Calculated properties

Crystal	Symmetry	Theory	Result
NbV₂Pd₉	P4/mmm	r2SCAN meta-GGA	resistivity–mean free path product along the worst axis 28.4 ×10⁻¹⁶ Ω m²; transport spin polarization Pt -13 %
Ba₃Pt₇Al₂	R3̄m	r2SCAN meta-GGA	resistivity–mean free path product along the worst axis 29.8 ×10⁻¹⁶ Ω m²
BaCu₂Zn	R3̄m	r2SCAN meta-GGA	resistivity–mean free path product along the worst axis 23.4 ×10⁻¹⁶ Ω m²
Y2FeGa3	P63/mmc	r2SCAN meta-GGA	resistivity–mean free path product along the worst axis 29.9 ×10⁻¹⁶ Ω m²
ScAuGa	Pnma	r2SCAN meta-GGA	resistivity–mean free path product along the worst axis 23.6 ×10⁻¹⁶ Ω m²
Ti₂Ni₂Cu₃	C2/m	r2SCAN meta-GGA	resistivity–mean free path product along the worst axis 41.1 ×10⁻¹⁶ Ω m²
Hf4InC2Te	P-6m2	r2SCAN meta-GGA	resistivity–mean free path product along the worst axis 108 ×10⁻¹⁶ Ω m²
MoCrRh₂	I4/mmm	r2SCAN meta-GGA	resistivity–mean free path product along the worst axis 11.6 ×10⁻¹⁶ Ω m²
CuZn₆Ga	P4/mmm	r2SCAN meta-GGA	resistivity–mean free path product along the worst axis 8.23 ×10⁻¹⁶ Ω m²
YTiZn₂	P4/mmm	r2SCAN meta-GGA	resistivity–mean free path product along the worst axis 33.3 ×10⁻¹⁶ Ω m²
Ca₄YZn₅	P4/mmm	r2SCAN meta-GGA	resistivity–mean free path product along the worst axis 15.9 ×10⁻¹⁶ Ω m²
Ca2La3Sb3	P63/mcm	r2SCAN+rVV10	resistivity–mean free path product along the worst axis 88.1 ×10⁻¹⁶ Ω m²; transport spin polarization Pt 33 %
La₄BiNS₂	Cmcm	r2SCAN+rVV10	resistivity–mean free path product along the worst axis 96.1 ×10⁻¹⁶ Ω m²
Ca₉In₄	I4/m	r2SCAN meta-GGA	resistivity–mean free path product along the worst axis 45.0 ×10⁻¹⁶ Ω m²; transport spin polarization Pt 9 %
Ce6Pa4O19	Cm	r2SCAN meta-GGA	resistivity–mean free path product along the worst axis 788 ×10⁻¹⁶ Ω m²; transport spin polarization Pt 95 %
Ti₅FeZn₄	P4/mmm	r2SCAN meta-GGA	resistivity–mean free path product along the worst axis 87.5 ×10⁻¹⁶ Ω m²; transport spin polarization Pt 29 %
Ba₂Au₃InBi₄	P4̄m2	r2SCAN+rVV10	resistivity–mean free path product along the worst axis 218 ×10⁻¹⁶ Ω m²
HoZrSb	I4/mmm	r2SCAN+rVV10	resistivity–mean free path product along the worst axis 24.6 ×10⁻¹⁶ Ω m²; transport spin polarization Pt 10 %
MoNi₂Pd	P4/mmm	r2SCAN meta-GGA	resistivity–mean free path product along the worst axis 9.32 ×10⁻¹⁶ Ω m²
Sr8Ag2Al	Cm	r2SCAN meta-GGA	resistivity–mean free path product along the worst axis 60.6 ×10⁻¹⁶ Ω m²
RhPt₅	P4/mmm	r2SCAN meta-GGA	resistivity–mean free path product along the worst axis 8.01 ×10⁻¹⁶ Ω m²
Na₅Sr₃	P4/mmm	r2SCAN meta-GGA	resistivity–mean free path product along the worst axis 20.2 ×10⁻¹⁶ Ω m²
Ti6Ga3Al	P21/m	r2SCAN meta-GGA	resistivity–mean free path product along the worst axis 49.6 ×10⁻¹⁶ Ω m²; transport spin polarization Pt 18 %
K₂AgGeBr₆	P2₁/c	r2SCAN+rVV10	resistivity–mean free path product along the worst axis 69.8 ×10⁻¹⁶ Ω m²